Simulation summary

Crystal; Space group; Method; r²SCAN adsorption energy E_ads of molecularly adsorbed H2S [eV]
(001)-oriented Mn3Pd5CuPb surface; C2/m, No. 12; r2SCAN meta-GGA; -0.17